DFT results

Compound	Symmetry	Case	Theory	Remark	Result	experimental value
Ca2Ti3O8	C2/m	Nb on Ti's site, site 4h at 0 0.27 0.5	r2SCAN with HSE06 band edges	further charges may be stable	number of unpaired spins in charge state +1 0.00; number of unpaired spins in charge state 0 1	-
Sc8Ge3AsTe4	#166	-	DFT-r2SCAN	-	imaginary part of the dielectric constant due to interband transitions at 0.5 eV 0.61; imaginary part of the dielectric constant due to interband transitions at 0.75 eV 2.4; imaginary part of the dielectric constant due to interband transitions at 1 eV 8.3; imaginary part of the dielectric constant due to interband transitions at 1.25 eV 13; imaginary part of the dielectric constant due to interband transitions at 1.5 eV 16; imaginary part of the dielectric constant due to interband transitions at 2 eV 14	-
Lu5Pt3	P63/mcm	-	DFT-r2SCAN	-	D_calc 13.7 g/cm3	-
C18H32CdN6O8	#5	-	DFT-HSE06	-	theoretical energy gap 6.28 eV	-
C32H26Mn2N4O10	#2	-	r2SCAN+rVV10	-	effective hole mass 23° away from the [1−10] direction 7.8 mₑ; effective hole mass 7° away from the [110] direction 29 mₑ	-
PbBi4Te7	#164	-	r2SCAN+rVV10	-	electron effective mass in the ab plane 0.18 mₑ; effective electron mass in the c direction 2.9 mₑ	electron mass 0.29 m_e (effective carrier mass, strongly degenerate n-type, plasma edge reflectivity), electron mass 0.29 m_e (298 K, effective carrier mass, strongly degenerate n-type, plasma-edge reflectivity)
Mg6PtIn	R-3m	-	DFT-r2SCAN	-	450 nm reflectance 72 %; 550 nm reflectance 75 %; 633 nm reflectance 75 %; 650 nm reflectance 76 %	-
(10-10)-oriented Zr5Pb3Sn surface	#193	-	DFT-r2SCAN	on (10−10), next to Zr	r2SCAN E_act for H2_ads dissociation 0.08 eV; H2 dissociated-state energy with the fragments next to each other (r2SCAN meta-GGA) -1.45 eV; r2SCAN TS energy for H2 dissociation relative to the gas-phase molecule and clean surface -0.20 eV	-
ferric vanadate-II	-	at 600 K	r2SCAN+U	-	lattice thermal conductivity κ_L 5.2 W/mK; lattice thermal conductivity κ_pure of isotopically pure material 5.2 W/mK; lattice thermal conductivity at a grain size of 100 nm 4.1 W/mK; lattice component of thermal diffusivity 1.6 mm²/s; C_V/V 3.15 MJ/(m³ K); anharmonic phonon linewidth as a percentage of phonon frequency (weighted by heat capacity) 4.1	-
beryllium peroxide (BeO2)	#205	+1% biaxial strain in the (001) plane	DFT-r2SCAN	-	lowest ω_opt(Γ) (< 0 if imaginary) 296.4 cm⁻¹; relative permittivity ε_r (electronic contribution, averaged over directions) 3.517; orientationally averaged refractive index in the long-wavelength limit 1.875	-
SeS	C2	-	r2SCAN+SOC	-	energy separation of the spin-split valence bands 18 meV; conduction-band spin splitting 40 meV; conduction-band spin-splitting coefficient α 0.24 eV Å	-
CdZn3O4	P-4m2	-0.5% uniaxial strain along [001]	MACE-MPA-0 (machine-learned potential)	-	lowest ω_opt(Γ) (< 0 if imaginary) 66.39 cm⁻¹	-
C8H9BF5NS	P-1	-	r2SCAN+rVV10	-	conduction-band effective mass 1.30 mₑ	-
(110)-oriented Ag2HgGeTeSe3 surface	#8	-	r2SCAN+rVV10	-	E_surf 0.37 J/m^2	-
CrAu3	Pm-3m	-	DFT-r2SCAN	-	formation enthalpy -0.06 eV atom⁻¹	-
Bi2FeAlO6	#146	-	r2SCAN+U	-	root mean square atomic displacement (O, ∥ c, 298 K) 0.083 Å; u_rms,⊥c(O, 298 K) 0.086 Å	-
ScMgFe4	#216	-	DFT-r2SCAN	-	scandium electric field gradient (V_zz) 0.00 ×10²¹ V/m²; magnesium electric field gradient (V_zz) 0.00 ×10²¹ V/m²; iron electric field gradient (V_zz) -8.03 ×10²¹ V/m²; (V_xx − V_yy)/V_zz at the Fe site 0.00	-
Fe6GaGe	#123	-	DFT-r2SCAN	-	volume scaling exponent of the magnetic moment 0.77; bulk modulus 160 GPa	-
CsNaPdH2	#160	-	N12	-	formation enthalpy -0.01 eV atom⁻¹	-
Sn0.381Ge0.619O2	#136	random alloy	DFT-HSE06	-	theoretical energy gap including spin-orbit interaction 3.14 eV; theoretical E_g bowing factor 1.10 eV	-
K2Sn2Se5	#15	at 300 K	r2SCAN+rVV10	-	frequency below which phonons contribute 50% of κ_L in 100 nm grains 27 cm⁻¹; frequency below which phonons contribute 90% of κ_L in 100 nm grains 97 cm⁻¹	-
arsenic selenide (As2Se3)	#2	-	r2SCAN+SOC	-	undoped Seebeck coefficient at 900 K in the density-of-states scattering model -100 uV/K	-
MnZrO3	#161	+0.75% biaxial strain in the (0001) plane	DFT (LDA)	-	net magnetic moment μ 0.00 μB per atom	-
LiTiPtTl	#216	-	DFT-PBEsol	-	lowest ω_opt(Γ) (< 0 if imaginary) 140.3 cm⁻¹; relative permittivity ε_r (electronic contribution, averaged over directions) 23.05; mean phonon thermal conductivity κ_ph at a temperature of 300 K 4.276 W/mK; isotopically pure lattice thermal conductivity κ_pure at 300 K, averaged over x, y and z 4.297 W/mK; orientationally averaged refractive index in the long-wavelength limit 4.801; birefringence (n_e − n_o) 0.000	-